{"compound": "orthorhombic AgBi2InS5", "space_group": "Cmc21, #36", "method": "r2SCAN", "ratio of bulk modulus to shear modulus": 2.68, "longitudinal elastic wave velocity (vl) [km s⁻¹]": 3.11, "sound velocity vT (shear mode) [km s⁻¹]": 1.55, "average speed of sound [km s⁻¹]": 1.74, "T_Debye [K]": 179, "minimum phonon thermal conductivity [W/m-K]": 0.41}
{"compound": "monoclinic CH4N6", "space_group": "P21/c, #14", "method": "r2SCAN+rVV10", "ratio of bulk modulus to shear modulus": 2.52, "longitudinal elastic wave velocity (vl) [km s⁻¹]": 4.26, "sound velocity vT (shear mode) [km s⁻¹]": 2.17, "average speed of sound [km s⁻¹]": 2.43, "T_Debye [K]": 349, "minimum phonon thermal conductivity [W/m-K]": 1.1}
{"compound": "triclinic Ba11Ta6S26", "space_group": "P1, #1", "method": "r2SCAN+rVV10", "ratio of bulk modulus to shear modulus": 2.52, "longitudinal elastic wave velocity (vl) [km s⁻¹]": 3.54, "sound velocity vT (shear mode) [km s⁻¹]": 1.80, "average speed of sound [km s⁻¹]": 2.02, "T_Debye [K]": 202, "minimum phonon thermal conductivity [W/m-K]": 0.45}
{"compound": "monoclinic Li2B2Se5", "space_group": "C2/c, #15", "method": "r2SCAN", "ratio of bulk modulus to shear modulus": 1.43, "longitudinal elastic wave velocity (vl) [km s⁻¹]": 4.56, "sound velocity vT (shear mode) [km s⁻¹]": 2.74, "average speed of sound [km s⁻¹]": 3.03, "T_Debye [K]": 341, "minimum phonon thermal conductivity [W/m-K]": 0.80}
{"compound": "tetragonal Cu2FeInS4", "space_group": "I-42m, #121", "method": "r2SCAN", "ratio of bulk modulus to shear modulus": 2.97, "longitudinal elastic wave velocity (vl) [km s⁻¹]": 5.06, "sound velocity vT (shear mode) [km s⁻¹]": 2.44, "average speed of sound [km s⁻¹]": 2.74, "T_Debye [K]": 302, "minimum phonon thermal conductivity [W/m-K]": 0.76}
{"compound": "ZrTa2Fe3", "space_group": "P4/mmm", "method": "r2SCAN", "remark": "metallic, and in good metals electrons carry most of the heat", "ratio of bulk modulus to shear modulus": 2.50, "longitudinal elastic wave velocity (vl) [km s⁻¹]": 4.92, "sound velocity vT (shear mode) [km s⁻¹]": 2.51, "average speed of sound [km s⁻¹]": 2.81, "T_Debye [K]": 340, "minimum phonon thermal conductivity [W/m-K]": 0.91}
{"compound": "monoclinic Ag5Ga", "space_group": "C2/m, #12", "method": "r2SCAN", "remark": "metallic, and in good metals electrons carry most of the heat", "ratio of bulk modulus to shear modulus": 4.61, "longitudinal elastic wave velocity (vl) [km s⁻¹]": 3.62, "sound velocity vT (shear mode) [km s⁻¹]": 1.49, "average speed of sound [km s⁻¹]": 1.68, "T_Debye [K]": 195, "minimum phonon thermal conductivity [W/m-K]": 0.55}
{"compound": "rhombohedral SrCo3(CO3)4", "space_group": "R3, #146", "method": "r2SCAN+U", "ratio of bulk modulus to shear modulus": 3.40, "longitudinal elastic wave velocity (vl) [km s⁻¹]": 6.33, "sound velocity vT (shear mode) [km s⁻¹]": 2.91, "average speed of sound [km s⁻¹]": 3.28, "T_Debye [K]": 444, "minimum phonon thermal conductivity [W/m-K]": 1.4}
{"compound": "monoclinic Rb3Ce2BiSe6", "space_group": "C2/m, #12", "method": "r2SCAN+rVV10", "ratio of bulk modulus to shear modulus": 1.76, "longitudinal elastic wave velocity (vl) [km s⁻¹]": 3.55, "sound velocity vT (shear mode) [km s⁻¹]": 2.02, "average speed of sound [km s⁻¹]": 2.24, "T_Debye [K]": 209, "minimum phonon thermal conductivity [W/m-K]": 0.41}
{"compound": "CaCuGe", "space_group": "Pnma", "method": "r2SCAN", "remark": "metallic, and in good metals electrons carry most of the heat", "ratio of bulk modulus to shear modulus": 1.50, "longitudinal elastic wave velocity (vl) [km s⁻¹]": 5.03, "sound velocity vT (shear mode) [km s⁻¹]": 2.99, "average speed of sound [km s⁻¹]": 3.31, "T_Debye [K]": 369, "minimum phonon thermal conductivity [W/m-K]": 0.86}
{"compound": "orthorhombic Cr2MnIrN", "space_group": "Pmm2, #25", "method": "r2SCAN", "remark": "metallic, and in good metals electrons carry most of the heat", "ratio of bulk modulus to shear modulus": 1.68, "longitudinal elastic wave velocity (vl) [km s⁻¹]": 5.52, "sound velocity vT (shear mode) [km s⁻¹]": 3.18, "average speed of sound [km s⁻¹]": 3.53, "T_Debye [K]": 459, "minimum phonon thermal conductivity [W/m-K]": 1.3}
{"compound": "monoclinic Cu2CdSiTeSe3", "space_group": "Cm, #8", "method": "r2SCAN", "ratio of bulk modulus to shear modulus": 2.49, "longitudinal elastic wave velocity (vl) [km s⁻¹]": 4.18, "sound velocity vT (shear mode) [km s⁻¹]": 2.14, "average speed of sound [km s⁻¹]": 2.39, "T_Debye [K]": 248, "minimum phonon thermal conductivity [W/m-K]": 0.57}
{"compound": "triclinic C9H7N5", "space_group": "P-1, #2", "method": "r2SCAN+rVV10", "ratio of bulk modulus to shear modulus": 2.65, "longitudinal elastic wave velocity (vl) [km s⁻¹]": 3.69, "sound velocity vT (shear mode) [km s⁻¹]": 1.85, "average speed of sound [km s⁻¹]": 2.07, "T_Debye [K]": 288, "minimum phonon thermal conductivity [W/m-K]": 0.89}
{"compound": "monoclinic Sc2HfZrP4", "space_group": "P2/m, #10", "method": "r2SCAN", "remark": "metallic, and in good metals electrons carry most of the heat", "ratio of bulk modulus to shear modulus": 1.54, "longitudinal elastic wave velocity (vl) [km s⁻¹]": 6.49, "sound velocity vT (shear mode) [km s⁻¹]": 3.83, "average speed of sound [km s⁻¹]": 4.25, "T_Debye [K]": 479, "minimum phonon thermal conductivity [W/m-K]": 1.1}
{"compound": "hexagonal CaLa2Au6", "space_group": "P6/mmm, #191", "method": "r2SCAN", "remark": "metallic, and in good metals electrons carry most of the heat", "ratio of bulk modulus to shear modulus": 6.50, "longitudinal elastic wave velocity (vl) [km s⁻¹]": 2.82, "sound velocity vT (shear mode) [km s⁻¹]": 1.01, "average speed of sound [km s⁻¹]": 1.15, "T_Debye [K]": 118, "minimum phonon thermal conductivity [W/m-K]": 0.32}
{"compound": "Sc3VRu4", "space_group": "R-3m", "method": "r2SCAN", "remark": "metallic, and in good metals electrons carry most of the heat", "ratio of bulk modulus to shear modulus": 2.21, "longitudinal elastic wave velocity (vl) [km s⁻¹]": 5.99, "sound velocity vT (shear mode) [km s⁻¹]": 3.18, "average speed of sound [km s⁻¹]": 3.55, "T_Debye [K]": 425, "minimum phonon thermal conductivity [W/m-K]": 1.1}
{"compound": "YCuZn2", "space_group": "Cmcm", "method": "r2SCAN", "remark": "metallic, and in good metals electrons carry most of the heat", "ratio of bulk modulus to shear modulus": 2.64, "longitudinal elastic wave velocity (vl) [km s⁻¹]": 4.42, "sound velocity vT (shear mode) [km s⁻¹]": 2.22, "average speed of sound [km s⁻¹]": 2.48, "T_Debye [K]": 286, "minimum phonon thermal conductivity [W/m-K]": 0.74}
{"compound": "monoclinic LiHgNpO5", "space_group": "C2/c, #15", "method": "r2SCAN", "ratio of bulk modulus to shear modulus": 2.73, "longitudinal elastic wave velocity (vl) [km s⁻¹]": 3.31, "sound velocity vT (shear mode) [km s⁻¹]": 1.64, "average speed of sound [km s⁻¹]": 1.85, "T_Debye [K]": 224, "minimum phonon thermal conductivity [W/m-K]": 0.61}
{"compound": "LaPd6As4", "space_group": "P-6m2", "method": "r2SCAN", "remark": "metallic, and in good metals electrons carry most of the heat", "ratio of bulk modulus to shear modulus": 4.74, "longitudinal elastic wave velocity (vl) [km s⁻¹]": 4.26, "sound velocity vT (shear mode) [km s⁻¹]": 1.73, "average speed of sound [km s⁻¹]": 1.96, "T_Debye [K]": 225, "minimum phonon thermal conductivity [W/m-K]": 0.64}
{"compound": "MnRh", "space_group": "Pm-3m", "method": "r2SCAN", "remark": "metallic, and in good metals electrons carry most of the heat", "ratio of bulk modulus to shear modulus": 2.71, "longitudinal elastic wave velocity (vl) [km s⁻¹]": 5.26, "sound velocity vT (shear mode) [km s⁻¹]": 2.62, "average speed of sound [km s⁻¹]": 2.94, "T_Debye [K]": 363, "minimum phonon thermal conductivity [W/m-K]": 1.0}
{"compound": "monoclinic Ag2TeSe2S", "space_group": "Cc, #9", "method": "r2SCAN+rVV10", "ratio of bulk modulus to shear modulus": 1.98, "longitudinal elastic wave velocity (vl) [km s⁻¹]": 2.32, "sound velocity vT (shear mode) [km s⁻¹]": 1.28, "average speed of sound [km s⁻¹]": 1.42, "T_Debye [K]": 149, "minimum phonon thermal conductivity [W/m-K]": 0.34}
{"compound": "La2NiSnO6", "space_group": "P21/c", "method": "r2SCAN+U", "ratio of bulk modulus to shear modulus": 2.29, "longitudinal elastic wave velocity (vl) [km s⁻¹]": 5.95, "sound velocity vT (shear mode) [km s⁻¹]": 3.13, "average speed of sound [km s⁻¹]": 3.50, "T_Debye [K]": 443, "minimum phonon thermal conductivity [W/m-K]": 1.2}
{"compound": "Mn5Si3", "space_group": "Cmmm", "method": "r2SCAN", "remark": "metallic, and in good metals electrons carry most of the heat", "ratio of bulk modulus to shear modulus": 1.32, "longitudinal elastic wave velocity (vl) [km s⁻¹]": 6.04, "sound velocity vT (shear mode) [km s⁻¹]": 3.71, "average speed of sound [km s⁻¹]": 4.10, "T_Debye [K]": 532, "minimum phonon thermal conductivity [W/m-K]": 1.4}
{"compound": "tetragonal SrLaRhO4", "space_group": "I4mm, #107", "method": "r2SCAN", "ratio of bulk modulus to shear modulus": 2.29, "longitudinal elastic wave velocity (vl) [km s⁻¹]": 6.08, "sound velocity vT (shear mode) [km s⁻¹]": 3.19, "average speed of sound [km s⁻¹]": 3.57, "T_Debye [K]": 442, "minimum phonon thermal conductivity [W/m-K]": 1.2}
{"compound": "orthorhombic Ca2NiPd2", "space_group": "Immm, #71", "method": "r2SCAN", "remark": "metallic, and in good metals electrons carry most of the heat", "ratio of bulk modulus to shear modulus": 2.51, "longitudinal elastic wave velocity (vl) [km s⁻¹]": 4.54, "sound velocity vT (shear mode) [km s⁻¹]": 2.32, "average speed of sound [km s⁻¹]": 2.59, "T_Debye [K]": 284, "minimum phonon thermal conductivity [W/m-K]": 0.69}
{"compound": "Ba3Cu4Sb4", "space_group": "C2/m", "method": "r2SCAN+rVV10", "remark": "metallic, and in good metals electrons carry most of the heat", "ratio of bulk modulus to shear modulus": 1.71, "longitudinal elastic wave velocity (vl) [km s⁻¹]": 3.84, "sound velocity vT (shear mode) [km s⁻¹]": 2.20, "average speed of sound [km s⁻¹]": 2.44, "T_Debye [K]": 244, "minimum phonon thermal conductivity [W/m-K]": 0.52}
{"compound": "orthorhombic Na3RhH6", "space_group": "Pnma, #62", "method": "r2SCAN", "ratio of bulk modulus to shear modulus": 1.64, "longitudinal elastic wave velocity (vl) [km s⁻¹]": 4.63, "sound velocity vT (shear mode) [km s⁻¹]": 2.69, "average speed of sound [km s⁻¹]": 2.98, "T_Debye [K]": 393, "minimum phonon thermal conductivity [W/m-K]": 1.1}
{"compound": "orthorhombic Cu5Ge", "space_group": "Cmmm, #65", "method": "r2SCAN", "remark": "metallic, and in good metals electrons carry most of the heat", "ratio of bulk modulus to shear modulus": 3.36, "longitudinal elastic wave velocity (vl) [km s⁻¹]": 4.85, "sound velocity vT (shear mode) [km s⁻¹]": 2.24, "average speed of sound [km s⁻¹]": 2.52, "T_Debye [K]": 328, "minimum phonon thermal conductivity [W/m-K]": 0.99}
{"compound": "La2Mg2Co", "space_group": "P4/mmm", "method": "r2SCAN", "remark": "metallic, and in good metals electrons carry most of the heat", "ratio of bulk modulus to shear modulus": 1.98, "longitudinal elastic wave velocity (vl) [km s⁻¹]": 3.96, "sound velocity vT (shear mode) [km s⁻¹]": 2.18, "average speed of sound [km s⁻¹]": 2.43, "T_Debye [K]": 237, "minimum phonon thermal conductivity [W/m-K]": 0.50}
{"compound": "tetragonal Fe4Ir5Ga", "space_group": "P4/mmm, #123", "method": "r2SCAN", "remark": "metallic, and in good metals electrons carry most of the heat", "ratio of bulk modulus to shear modulus": 2.70, "longitudinal elastic wave velocity (vl) [km s⁻¹]": 4.98, "sound velocity vT (shear mode) [km s⁻¹]": 2.48, "average speed of sound [km s⁻¹]": 2.78, "T_Debye [K]": 348, "minimum phonon thermal conductivity [W/m-K]": 0.98}
{"compound": "NpCu4Al8", "space_group": "I4/mmm", "method": "r2SCAN", "remark": "metallic, and in good metals electrons carry most of the heat", "ratio of bulk modulus to shear modulus": 1.47, "longitudinal elastic wave velocity (vl) [km s⁻¹]": 6.04, "sound velocity vT (shear mode) [km s⁻¹]": 3.61, "average speed of sound [km s⁻¹]": 3.99, "T_Debye [K]": 482, "minimum phonon thermal conductivity [W/m-K]": 1.2}
{"compound": "monoclinic TiNbO4", "space_group": "C2/m, #12", "method": "r2SCAN+U", "ratio of bulk modulus to shear modulus": 3.14, "longitudinal elastic wave velocity (vl) [km s⁻¹]": 7.39, "sound velocity vT (shear mode) [km s⁻¹]": 3.50, "average speed of sound [km s⁻¹]": 3.93, "T_Debye [K]": 496, "minimum phonon thermal conductivity [W/m-K]": 1.4}